monoclinic CuF4Ni (space group Pc) by r2SCAN+U -> theoretical E_gap 2.8 eV
ScGaIn2N4 (space group Pm) by GW (G0W0@PBEsol) -> theoretical E_gap 2.0 eV
cubic GaPd (space group Pm-3m) by HSE06 -> theoretical E_gap 0.0 eV
Be2GeSiP4 (space group I-4) by PBEsol -> theoretical E_gap 0.7 eV